DFT results

Compound  Space group  Theory  Result
In$_2$AlN$_3$ (indium aluminum nitride)  No. 186  DFT (r2SCAN)  cell volume (Z = 2) 165.8 Å³
Au$_2$Si (gold silicide)  No. 225  DFT (r2SCAN)  cell volume 214.3 Å³; number of atoms in the cell 12; volume per atom 17.86 Å³
intermetallic Cu$_3$Ta$_{13}$  No. 38  DFT (PBEsol)  cell volume 533.6 Å³; number of atoms in the cell 32
intermetallic TiAl  No. 187  EAM (force field)  cell volume 33.16 Å³; number of atoms in the cell 2